| Crystal | Symmetry | Method | Result |
|---|---|---|---|
| Pd₄ZrMg₅ | P4/mmm, #123 | r²SCAN | electrons per atom (filled shells, Zr 4d) 3.4; band centre from the Fermi level (filled shells, Zr 4d) -1.21 eV; electrons per atom (filled shells, Pd 4d) 9.7; band centre from the Fermi level (filled shells, Pd 4d) -3.24 eV |
| CdInF3 | C2/m | r²SCAN+rVV10 | electrons per atom (filled shells, F 2p) 5.7; band centre from the valence band top (filled shells, F 2p) -5.33 eV |
| Rb3CeY3Se8 | R-3m | r²SCAN+rVV10 | electrons per atom (filled shells, Se 4p) 4.8; band centre from the valence band top (filled shells, Se 4p) -1.34 eV |
| HfNiGa2 | I4mm | r²SCAN | electrons per atom (filled shells, Ga 4p) 2.3; band centre from the Fermi level (filled shells, Ga 4p) -4.05 eV |
| Y4RhIn | F-43m | r²SCAN | electrons per atom (filled shells, Y 4d) 2.0; band centre from the Fermi level (filled shells, Y 4d) -1.55 eV; electrons per atom (filled shells, Rh 4d) 8.4; band centre from the Fermi level (filled shells, Rh 4d) -2.65 eV; electrons per atom (filled shells, In 5s) 1.1; band centre from the Fermi level (filled shells, In 5s) -5.75 eV |
| (C₁₀H₁₀N₂)(C₄O₄) | P1̄, #2 | r²SCAN+rVV10 | electrons per atom (filled shells, N 2p) 3.4; band centre from the valence band top (filled shells, N 2p) -6.48 eV |
| MnCoCsCl₆ | C2, #5 | r²SCAN+U+rVV10 | electrons per atom (filled shells, Cl 3p) 5.6; band centre from the valence band top (filled shells, Cl 3p) -2.15 eV |
| In₃NiCa₃Ge₂ | P6̄2m, #189 | r²SCAN | electrons per atom (filled shells, Ni 3d) 9.0; band centre from the Fermi level (filled shells, Ni 3d) -1.38 eV; electrons per atom (filled shells, In 5s) 1.2; band centre from the Fermi level (filled shells, In 5s) -5.62 eV; electrons per atom (filled shells, In 5p) 2.4; band centre from the Fermi level (filled shells, In 5p) -2.78 eV |
| C₈H₂₀N₂O₄ | P1̄, #2 | r²SCAN+rVV10 | electrons per atom (filled shells, C 2p) 2.8; band centre from the valence band top (filled shells, C 2p) -4.44 eV; electrons per atom (filled shells, H 1s) 0.6; band centre from the valence band top (filled shells, H 1s) -5.11 eV; electrons per atom (filled shells, O 2p) 4.8; band centre from the valence band top (filled shells, O 2p) -2.85 eV |
| NpPaCs₂Se₄ | P2/m, #10 | r²SCAN+rVV10 | electrons per atom (filled shells, Cs 5p) 6.0; band centre from the Fermi level (filled shells, Cs 5p) -10.35 eV; electrons per atom (filled shells, Pa 6d) 2.4; electrons per atom (filled shells, Pa 5f) 1.8; band centre from the Fermi level (filled shells, Pa 5f) -1.04 eV; electrons per atom (filled shells, Np 6d) 2.0 |
| Y₆P₂SeS₃ | C2/m, #12 | r²SCAN | electrons per atom (filled shells, Y 4d) 2.1; electrons per atom (filled shells, P 3p) 3.9; band centre from the Fermi level (filled shells, P 3p) -3.54 eV; electrons per atom (filled shells, Se 4p) 4.6; band centre from the Fermi level (filled shells, Se 4p) -5.05 eV; electrons per atom (filled shells, S 3p) 4.7 |
| Ga₃CoZr₂ | Cm, #8 | r²SCAN | electrons per atom (filled shells, Zr 4d) 3.1; band centre from the Fermi level (filled shells, Zr 4d) -2.04 eV; electrons per atom (filled shells, Co 3d) 7.8; band centre from the Fermi level (filled shells, Co 3d) -1.93 eV; electrons per atom (filled shells, Ga 4s) 1.0; band centre from the Fermi level (filled shells, Ga 4s) -7.08 eV |
| PbS | P21/m | r²SCAN+rVV10 | electrons per atom (filled shells, Pb 6s) 1.9; band centre from the valence band top (filled shells, Pb 6s) -7.21 eV; electrons per atom (filled shells, Pb 6p) 1.6; electrons per atom (filled shells, S 3p) 4.6; band centre from the valence band top (filled shells, S 3p) -2.33 eV |
| Ce3Rh2Si2 | Pbcm | r²SCAN | electrons per atom (filled shells, Si 3p) 2.8; band centre from the Fermi level (filled shells, Si 3p) -2.56 eV |
| Tl₂KSbBr₆ | R3, #146 | r²SCAN+rVV10 | electrons per atom (filled shells, K 3p) 6.0; band centre from the valence band top (filled shells, K 3p) -12.50 eV; electrons per atom (filled shells, Tl 6s) 2.0; band centre from the valence band top (filled shells, Tl 6s) -3.63 eV; electrons per atom (filled shells, Tl 6p) 0.8; electrons per atom (filled shells, Sb 5s) 2.0 |
| Bi₁₂O₂₀As | I23, #197 | r²SCAN | electrons per atom (filled shells, As 4p) 1.2; band centre from the Fermi level (filled shells, As 4p) -7.98 eV; electrons per atom (filled shells, O 2p) 4.8; band centre from the Fermi level (filled shells, O 2p) -5.42 eV |
| CH₆CaN₂O₁₀Re₂ | P1̄, #2 | r²SCAN+rVV10 | electrons per atom (filled shells, Re 5d) 3.9; band centre from the valence band top (filled shells, Re 5d) -4.80 eV; electrons per atom (filled shells, C 2p) 1.6; band centre from the valence band top (filled shells, C 2p) -5.69 eV; electrons per atom (filled shells, O 2p) 4.8; band centre from the valence band top (filled shells, O 2p) -2.67 eV |
| Ga₇AuBa₂ | P4mm, #99 | r²SCAN | electrons per atom (filled shells, Ba 5p) 5.9; band centre from the Fermi level (filled shells, Ba 5p) -13.49 eV; electrons per atom (filled shells, Au 5d) 9.6; band centre from the Fermi level (filled shells, Au 5d) -4.99 eV; electrons per atom (filled shells, Ga 4s) 1.2; band centre from the Fermi level (filled shells, Ga 4s) -6.13 eV |
| ZnPt₆Ir | C2/m, #12 | r²SCAN | electrons per atom (filled shells, Ir 5d) 7.9; band centre from the Fermi level (filled shells, Ir 5d) -3.22 eV; electrons per atom (filled shells, Pt 5d) 9.0; band centre from the Fermi level (filled shells, Pt 5d) -3.52 eV; electrons per atom (filled shells, Zn 3d) 10; band centre from the Fermi level (filled shells, Zn 3d) -7.27 eV |
| Mn₅MgO₉F | P1, #1 | r²SCAN+U | electrons per atom (filled shells, Mn 3d) 4.9; band centre from the valence band top (filled shells, Mn 3d) -3.78 eV; electrons per atom (filled shells, O 2p) 5.0; band centre from the valence band top (filled shells, O 2p) -3.30 eV; electrons per atom (filled shells, F 2p) 5.7; band centre from the valence band top (filled shells, F 2p) -4.46 eV |
| Pd2IrSe6 | C2/m | r²SCAN+rVV10 | electrons per atom (filled shells, Pd 4d) 8.7; band centre from the Fermi level (filled shells, Pd 4d) -3.93 eV; electrons per atom (filled shells, Ir 5d) 7.7; band centre from the Fermi level (filled shells, Ir 5d) -2.81 eV; electrons per atom (filled shells, Se 4p) 4.2; band centre from the Fermi level (filled shells, Se 4p) -3.54 eV |
| PbTl₄Br₆ | R3̄c, #167 | r²SCAN+rVV10 | electrons per atom (filled shells, Tl 6s) 2.0; band centre from the valence band top (filled shells, Tl 6s) -3.75 eV; electrons per atom (filled shells, Tl 6p) 0.8; electrons per atom (filled shells, Pb 6s) 1.9; band centre from the valence band top (filled shells, Pb 6s) -6.46 eV; electrons per atom (filled shells, Pb 6p) 1.4 |
| La2Pt2Au3 | C2/m | r²SCAN | electrons per atom (filled shells, La 5d) 2.1; band centre from the Fermi level (filled shells, La 5d) -3.16 eV; electrons per atom (filled shells, La 4f) 0.2; band centre from the Fermi level (filled shells, La 4f) -2.65 eV; electrons per atom (filled shells, Pt 5d) 9.0; band centre from the Fermi level (filled shells, Pt 5d) -3.25 eV |
| SnFeNi₂O₆ | R3, #146 | r²SCAN+U | electrons per atom (filled shells, Sn 5p) 0.9; band centre from the Fermi level (filled shells, Sn 5p) -4.82 eV; electrons per atom (filled shells, O 2p) 5.1; band centre from the Fermi level (filled shells, O 2p) -3.39 eV |